Crystal, Symmetry, Theory, Result
Al10Si2O19, No. 6, r²SCAN, largest longitudinal e 0.51 C/m²; largest longitudinal d 5.5 pC/N; largest shear d 6.4 pC/N; size of hydrostatic d 1.9 pC/N; largest longitudinal g 90.2 mV m/N; largest thickness coupling k2 3.1 %
TlErP2Se6, No. 4, r²SCAN+rVV10 and r²SCAN, largest longitudinal e 0.17 C/m²; largest longitudinal d 4.1 pC/N; largest shear d 7.7 pC/N; size of hydrostatic d 2.8 pC/N; largest longitudinal g 38.3 mV m/N; largest thickness coupling k2 0.5 %
silica, No. 20, r²SCAN, largest longitudinal e 0.04 C/m²; largest longitudinal d 0.7 pC/N; largest shear d 4.8 pC/N; size of hydrostatic d 0.0 pC/N; largest longitudinal g 19.3 mV m/N; largest thickness coupling k2 0.1 %
w-boron nitride, No. 186, r²SCAN, largest longitudinal e 1.21 C/m²; largest longitudinal d 1.2 pC/N; largest shear d 1.5 pC/N; size of hydrostatic d 0.2 pC/N; largest longitudinal g 18.1 mV m/N; largest thickness coupling k2 2.1 %
BeZnSi2As4, I-4, r²SCAN, largest longitudinal e 0.16 C/m²; largest longitudinal d 1.1 pC/N; largest shear d 2.2 pC/N; size of hydrostatic d 0.0 pC/N; largest longitudinal g 11.2 mV m/N; largest thickness coupling k2 0.1 %
BaPtTeO6, No. 149, r²SCAN, largest longitudinal e 0.27 C/m²; largest longitudinal d 3.7 pC/N; largest shear d 8.1 pC/N; size of hydrostatic d 0.0 pC/N; largest longitudinal g 39.7 mV m/N; largest thickness coupling k2 0.4 %
CaCu2GeS4, No. 121, r²SCAN, largest longitudinal e 0.55 C/m²; largest longitudinal d 14.2 pC/N; largest shear d 49.2 pC/N; size of hydrostatic d 0.0 pC/N; largest longitudinal g 139 mV m/N; largest thickness coupling k2 3.5 %
Hf2Pd2AlSb, No. 122, r²SCAN, largest longitudinal e 0.34 C/m²; largest longitudinal d 2.3 pC/N; largest shear d 4.2 pC/N; size of hydrostatic d 0.0 pC/N; largest longitudinal g 11.7 mV m/N; largest thickness coupling k2 0.3 %
SrWON2, P1, r²SCAN, largest longitudinal e 4.94 C/m²; largest longitudinal d 33.5 pC/N; largest shear d 61.9 pC/N; size of hydrostatic d 20.0 pC/N; largest longitudinal g 89.5 mV m/N; largest thickness coupling k2 28.8 %
BaAlRuO6, No. 149, r²SCAN and HSE06, largest longitudinal e 0.22 C/m²; largest longitudinal d 1.9 pC/N; largest shear d 4.0 pC/N; size of hydrostatic d 0.0 pC/N; largest longitudinal g 13.9 mV m/N; largest thickness coupling k2 0.2 %
α-quartz-type ferric phosphate, -, r²SCAN+U and HSE06, largest longitudinal e 0.13 C/m²; largest longitudinal d 4.8 pC/N; largest shear d 9.6 pC/N; size of hydrostatic d 0.0 pC/N; largest longitudinal g 85.0 mV m/N; largest thickness coupling k2 0.7 %
Cu2ZnGeSe2S2, Fmm2, r²SCAN, largest longitudinal e 0.13 C/m²; largest longitudinal d 1.0 pC/N; largest shear d 1.2 pC/N; size of hydrostatic d 1.4 pC/N; largest longitudinal g 9.9 mV m/N; largest thickness coupling k2 0.2 %
MgHg3Te4, No. 215, r²SCAN+rVV10 and r²SCAN, largest longitudinal e 0.12 C/m²; largest longitudinal d 3.1 pC/N; largest shear d 5.4 pC/N; size of hydrostatic d 0.0 pC/N; largest longitudinal g 19.5 mV m/N; largest thickness coupling k2 0.1 %
SrCa3Si2, No. 26, r²SCAN, largest longitudinal e 0.34 C/m²; largest longitudinal d 6.4 pC/N; largest shear d 11.0 pC/N; size of hydrostatic d 1.4 pC/N; largest longitudinal g 27.0 mV m/N; largest thickness coupling k2 0.6 %
In3ZrF7, No. 1, r²SCAN+rVV10 and r²SCAN, largest longitudinal e 1.20 C/m²; size of hydrostatic d 27.8 pC/N; largest longitudinal g 127 mV m/N; largest thickness coupling k2 10.4 %; largest clamped film e31f 1.24 C/m²; largest harvesting figure 4.7 GPa